r²SCAN+rVV10 predicts that magnesium telluride (MgTe) (R3m) has a constant-volume heat capacity at 50 K of 18.8 J/(mol K), a constant-volume heat capacity at 100 K of 32.0 J/(mol K), a constant-volume heat capacity at 200 K of 43.6 J/(mol K), a constant-volume heat capacity at 298 K of 46.8 J/(mol K), a constant-volume heat capacity at 600 K of 49.0 J/(mol K) and a constant-volume heat capacity at 1000 K of 49.6 J/(mol K).

r²SCAN gives tetragonal copper manganese arsenide (MnCuAs) (P4/nmm) a constant-volume heat capacity at 50 K of 26.4 J/(mol K), a constant-volume heat capacity at 100 K of 53.1 J/(mol K), a constant-volume heat capacity at 200 K of 68.1 J/(mol K), a constant-volume heat capacity at 298 K of 71.7 J/(mol K), a constant-volume heat capacity at 600 K of 74.1 J/(mol K) and a constant-volume heat capacity at 1000 K of 74.4 J/(mol K).

r²SCAN predicts that Sm2OSeF2 (P63/m) has a constant-volume heat capacity at 50 K of 30.0 J/(mol K), a constant-volume heat capacity at 100 K of 73.2 J/(mol K), a constant-volume heat capacity at 200 K of 116.4 J/(mol K), a constant-volume heat capacity at 298 K of 132.0 J/(mol K), a constant-volume heat capacity at 600 K of 144.6 J/(mol K) and a constant-volume heat capacity at 1000 K of 147.6 J/(mol K).

r²SCAN+rVV10 gives LaSe2 (P21/c) a constant-volume heat capacity at 50 K of 30.6 J/(mol K), a constant-volume heat capacity at 100 K of 56.7 J/(mol K), a constant-volume heat capacity at 200 K of 69.6 J/(mol K), a constant-volume heat capacity at 298 K of 72.3 J/(mol K), a constant-volume heat capacity at 600 K of 74.1 J/(mol K) and a constant-volume heat capacity at 1000 K of 74.7 J/(mol K).

r²SCAN gives Al4CdO7 (C2/c) a constant-volume heat capacity at 50 K of 25 J/(mol K), a constant-volume heat capacity at 100 K of 72 J/(mol K), a constant-volume heat capacity at 200 K of 149 J/(mol K), a constant-volume heat capacity at 298 K of 199 J/(mol K), a constant-volume heat capacity at 600 K of 265 J/(mol K) and a constant-volume heat capacity at 1000 K of 286 J/(mol K).

r²SCAN predicts that YRhF6 (R-3) has a constant-volume heat capacity at 50 K of 36.8 J/(mol K), a constant-volume heat capacity at 100 K of 84.0 J/(mol K), a constant-volume heat capacity at 200 K of 140.0 J/(mol K), a constant-volume heat capacity at 298 K of 165.6 J/(mol K), a constant-volume heat capacity at 600 K of 189.6 J/(mol K) and a constant-volume heat capacity at 1000 K of 196.0 J/(mol K).

r²SCAN gives Zn2Ba2O2TeSe (P3m1) a constant-volume heat capacity at 50 K of 72.8 J/(mol K), a constant-volume heat capacity at 100 K of 128.8 J/(mol K), a constant-volume heat capacity at 200 K of 169.6 J/(mol K), a constant-volume heat capacity at 298 K of 183.2 J/(mol K), a constant-volume heat capacity at 600 K of 195.2 J/(mol K) and a constant-volume heat capacity at 1000 K of 197.6 J/(mol K).

r²SCAN+rVV10 predicts that Sr2MnHfSe5 (Cmc21) has a constant-volume heat capacity at 50 K of 91.8 J/(mol K), a constant-volume heat capacity at 100 K of 165.6 J/(mol K), a constant-volume heat capacity at 200 K of 206.1 J/(mol K), a constant-volume heat capacity at 298 K of 216.0 J/(mol K), a constant-volume heat capacity at 600 K of 222.3 J/(mol K) and a constant-volume heat capacity at 1000 K of 224.1 J/(mol K).

r²SCAN gives Heusler MnCo2Si a constant-volume heat capacity at 50 K of 7.2 J/(mol K), a constant-volume heat capacity at 100 K of 36.8 J/(mol K), a constant-volume heat capacity at 200 K of 74.4 J/(mol K), a constant-volume heat capacity at 298 K of 86.8 J/(mol K), a constant-volume heat capacity at 600 K of 96.4 J/(mol K) and a constant-volume heat capacity at 1000 K of 98.4 J/(mol K).

r²SCAN predicts that BaMg2Ge2 (I4/mmm) has a constant-volume heat capacity at 50 K of 41.0 J/(mol K), a constant-volume heat capacity at 100 K of 83.0 J/(mol K), a constant-volume heat capacity at 200 K of 111.0 J/(mol K), a constant-volume heat capacity at 298 K of 118.0 J/(mol K), a constant-volume heat capacity at 600 K of 123.0 J/(mol K) and a constant-volume heat capacity at 1000 K of 124.0 J/(mol K).

r²SCAN gives D019 trititanium aluminide (Ti3Al) a constant-volume heat capacity at 50 K of 10.8 J/(mol K), a constant-volume heat capacity at 100 K of 44.4 J/(mol K), a constant-volume heat capacity at 200 K of 78.8 J/(mol K), a constant-volume heat capacity at 298 K of 89.6 J/(mol K), a constant-volume heat capacity at 600 K of 97.2 J/(mol K) and a constant-volume heat capacity at 1000 K of 98.8 J/(mol K).

r²SCAN gives Lu2BaO4 (Fd-3m) a constant-volume heat capacity at 50 K of 35.0 J/(mol K), a constant-volume heat capacity at 100 K of 74.2 J/(mol K), a constant-volume heat capacity at 200 K of 124.6 J/(mol K), a constant-volume heat capacity at 298 K of 147.0 J/(mol K), a constant-volume heat capacity at 600 K of 166.6 J/(mol K) and a constant-volume heat capacity at 1000 K of 171.5 J/(mol K).